First-principles data

| Crystal | Space group | Theory | Result |
|---|---|---|---|
| monoclinic Zr4Ta2Al3C3 | C2/c | r²SCAN | states at Fermi level with spin-orbit coupling 0.30 per eV per atom; cohesive energy with spin-orbit coupling 6.65 eV/atom |
| MnPt7 | Fm-3m | r²SCAN | states at Fermi level with spin-orbit coupling 1.06 per eV per atom; cohesive energy with spin-orbit coupling 5.17 eV/atom |
| tetragonal NpMn2Ge2 | I4/mmm | r²SCAN | states at Fermi level with spin-orbit coupling 0.28 per eV per atom |
| Mg5Au | Cmcm | r²SCAN | states at Fermi level with spin-orbit coupling 0.36 per eV per atom |
| monoclinic La4IrPt | C2/m | r²SCAN | states at Fermi level with spin-orbit coupling 0.90 per eV per atom; cohesive energy with spin-orbit coupling 5.25 eV/atom |
| rhombohedral Li2PdPtH6 | R-3 | r²SCAN | states at Fermi level with spin-orbit coupling 0.11 per eV per atom |
| monoclinic Pt2CuAu | C2/m | r²SCAN | states at Fermi level with spin-orbit coupling 0.45 per eV per atom |
| rhombohedral SrLa3Ir8 | R3m | r²SCAN | states at Fermi level with spin-orbit coupling 0.68 per eV per atom |
| monoclinic Sc4RhIr | C2/c | r²SCAN | states at Fermi level with spin-orbit coupling 0.91 per eV per atom; cohesive energy with spin-orbit coupling 5.36 eV/atom |
| orthorhombic ZnMnSnSe4 | Imma | r²SCAN | states at Fermi level with spin-orbit coupling 0.14 per eV per atom |
| monoclinic Ba3In2Sn2 | C2/m | r²SCAN | states at Fermi level with spin-orbit coupling 0.52 per eV per atom |
| monoclinic Ba3Bi | P21/m | r2SCAN+rVV10 | states at Fermi level with spin-orbit coupling 0.34 per eV per atom |
| hexagonal LaAgSb | P63/mmc | r2SCAN+rVV10 | states at Fermi level with spin-orbit coupling 0.08 per eV per atom |
| orthorhombic Cu6Au5In | Cmmm | r²SCAN | states at Fermi level with spin-orbit coupling 0.29 per eV per atom |
| tetragonal Zr8Sb | I4/mmm | r²SCAN | states at Fermi level with spin-orbit coupling 0.96 per eV per atom |
| cubic HfZrFeNi | F-43m | r²SCAN | states at Fermi level with spin-orbit coupling 0.96 per eV per atom; cohesive energy with spin-orbit coupling 5.41 eV/atom |